Simulation summary

* SbBO3 [Pc]: rev-vdW-DF2 unit-cell volume (10 atoms) 148.8 Å³